DFT results

Within r²SCAN, CaNiPb (space group P4/nmm) is found to have a unit cell volume (6 atoms) of 139.5 Å³.
Within DFT-LDA, InP is found to have a unit cell volume (Z = 4) of 198.6 Å³.